{"formula": "Pb6S5", "sg": "C2/m, #12", "xc": "PET-MAD-S 1.6 (machine-learned potential)", "cell volume V [Å³]": 602.3, "number of atoms in the cell": 22}
{"formula": "CaPt2Sb2", "sg": "P4/nmm, #129", "xc": "r²SCAN", "unit cell volume (10 atoms) [Å³]": 227.3}
{"formula": "AuClNa2", "sg": "Fm-3m, #225", "xc": "LDA", "unit cell volume (16 atoms) [Å³]": 330.0}
{"formula": "FeCu4S5", "sg": "I-4", "xc": "PBEsol", "volume of the conventional unit cell (20 atoms) [Å³]": 337.9}
{"formula": "VCrMnGe", "sg": "F-43m", "xc": "MACE-MPA-0 (machine-learned potential)", "unit-cell volume [Å³]": 197.2, "number of formula units Z": 4}
{"formula": "GeSi2", "sg": "P3m1, #156", "xc": "Tersoff (force field)", "unit cell volume [Å³]": 125.1, "number of atoms in the cell": 6}
{"formula": "Zr2Si", "sg": "I4/mcm", "xc": "PBEsol", "conventional cell volume [Å³]": 225.8, "number of atoms in the cell": 12, "volume per atom [Å³]": 18.81}
{"formula": "Zn4S3Se", "sg": "P3m1", "xc": "PBEsol", "volume of the unit cell [Å³]": 159.8, "number of formula units Z": 1}
{"formula": "C4GeSi5", "sg": "R3m, #160", "xc": "GFN1-xTB (tight binding)", "conventional cell volume (hexagonal axes) [Å³]": 411.8, "number of formula units Z": 3}
{"formula": "AgGa5S4Se4", "sg": "P-42m, #111", "xc": "r²SCAN", "volume of the unit cell (Z = 1) [Å³]": 329.0}
{"formula": "chalcopyrite CuBSe2", "sg": "I-42d", "xc": "r²SCAN", "conventional cell volume (16 atoms) [Å³]": 270.9}
{"formula": "La3EuO4Cl4", "sg": "P4mm", "xc": "r2SCAN+D3", "cell volume V (Z = 1) [Å³]": 226.9}
{"formula": "Mn5Co3", "sg": "Im-3m", "xc": "r²SCAN", "cell volume (Z = 2) [Å³]": 194.9}
{"formula": "InPd4Sn", "sg": "Cmmm, #65", "xc": "HSEsol", "volume of the conventional unit cell (12 atoms) [Å³]": 193.0, "volume per atom [Å³]": 16.08}
{"formula": "Cs3Mg2Sb3Zn", "sg": "Pmmn, #59", "xc": "HSE06+D3", "volume of the unit cell (Z = 2) [Å³]": 585.5}
{"formula": "Au5Ta", "sg": "P4/mmm, #123", "xc": "PBEsol", "unit cell volume (6 atoms) [Å³]": 103.4}
{"formula": "Cl5CsMgRb2", "sg": "Immm, #71", "xc": "r²SCAN", "volume of the conventional unit cell [Å³]": 573.0, "number of atoms in the cell": 18}
{"formula": "AsNp2Se", "sg": "P4/mmm, #123", "xc": "r²SCAN", "conventional cell volume (Z = 1) [Å³]": 104.4}
{"formula": "CaLaRh2As2", "sg": "Imm2", "xc": "r²SCAN", "conventional cell volume [Å³]": 257.6, "number of atoms in the cell": 12}
{"formula": "SrSnS3", "sg": "Amm2", "xc": "PBE", "unit cell volume (10 atoms) [Å³]": 255.4}
{"formula": "MgNiPdSb", "sg": "P4/nmm", "xc": "r²SCAN", "conventional cell volume [Å³]": 125.8, "number of formula units Z": 2, "volume per atom [Å³]": 15.72}
{"formula": "Sr2Sb2O5", "sg": "C2/m", "xc": "AM05", "unit cell volume (18 atoms) [Å³]": 322.9, "volume per atom [Å³]": 17.94}
{"formula": "InLiPdRu", "sg": "F-43m, #216", "xc": "r²SCAN", "cell volume V (16 atoms) [Å³]": 241.9, "volume per atom [Å³]": 15.12}
{"formula": "In2SnO", "sg": "P63/mmc", "xc": "HSE06", "volume of the unit cell [Å³]": 164.6, "number of atoms in the cell": 8}